Simulation summary

compound, symmetry, theory, result
AuNiTi2, "P4mm, No. 99", PBEsol, formation energy -0.40 eV per atom
O7Pb2Rb2Si2, "P-3m1, No. 164", r²SCAN, energy above hull 0.0 meV/atom; cohesive energy 5.13 eV/atom; density 5.59 g/cm³; formation energy with spin-orbit coupling -2.295 eV/atom